At the r²SCAN level, K3GdNb2O8 (P-3m1) shows a m_e* (∥ ab) of 0.92 m_e and an electron effective mass along c of 2.0 m_e.

According to GGA-PBEsol, Zr4AlC2Sb(11-20) surface (P-6m2) (6.7-Å-thick slab) has a specific surface energy of 2.0 J m⁻².

According to r²SCAN, Sc4Mg3Au (P4/mmm) has a Re ε_r at 633 nm wavelength of -3.0 and an imaginary relative permittivity (2nk) at 633 nm of 16.

According to PBEsol + SOC, Hf2ZrC2 (R-3m) has a resistivity ρ at 300 K of 21 μΩ·cm.